Computed values

## double perovskite Ba₂LaIrO₆ (R3̄, No. 148)
GGA-PBEsol results
total magnetic moment: 2.00 μB per formula unit

## hexagonal Co₃Ru (P6̄m2, No. 187)
GGA-PBEsol results
remark: other calculations of this phase find no net moment
total magnetic moment: 3.96 μB per formula unit

## hexagonal CoBe₃Al₂ (P6₃/mmc, No. 194)
r²SCAN results
total magnetic moment: 0.00 μB per formula unit

## ZrTa3C4 (I4/mmm)
r²SCAN results
total magnetic moment: 0.00 μB per formula unit

## Li5Fe3Ga2O10 (Pm)
r²SCAN+U results
total magnetic moment: 0.00 μB per formula unit

## ScPdSn (P-62c)
r²SCAN+rVV10 results
total magnetic moment: 0.00 μB per formula unit

## TiCo2Bi (Fm-3m)
r²SCAN results
remark: another spin order may be lower
total magnetic moment: 2.87 μB per formula unit

## cubic barium orthotellurate (Fm3̄m, No. 225)
r²SCAN results
total magnetic moment: 0.00 μB per formula unit